MgMnFeS3 in P4/nmm was studied in r²SCAN+rVV10, where its density equals 3.63 g/cc, its energy above the convex hull of competing phases equals 25 meV per atom, its crystal binding energy relative to isolated atoms equals 4.32 eV per atom and its DOS at EF equals 0.07 per eV per atom. Within rev-vdW-DF2, rhombohedral Sb is found to have a density of 6.45 g/cc and a DOS at EF of 0.08 per eV per atom. Experiment gives Sb (R-3m) a density of 6.697 g/cm³ (α (rhombohedral), 299 K). Within DFT (r2SCAN), Sr3ZnMg3Si2 in P-62m is found to have a density of 3.230 g/cc, a ⟨dNN⟩ of 3.009 Å, a cell parameter a of 7.554 Å, a unit-cell edge length c of 4.757 Å and an average nearest-neighbor distance at the 12-coordinate Mg site of 3.324 Å. Within r²SCAN+U, MnFe2O5 in C2/c is found to have a density of 5.24 g/cc and an energy above the convex hull of competing phases of 67 meV per atom.